DFT results

Formula	Symmetry	Theory	Result
PtRuAl2	Fm-3m, #225	GGA-PBEsol	cell volume V (16 atoms) 215.6 Å³
SnGeS2	Cmc21	rev-vdW-DF2	cell volume V 371.8 Å³; number of atoms in the cell 16; volume per atom 23.24 Å³
CsSc2ThAsTe3	P-3m1	r²SCAN	volume of the unit cell (16 atoms) 496.0 Å³
ZnAg3Zr4Bi4	I4mm, #107	GGA-PBEsol	cell volume (Z = 2) 543.8 Å³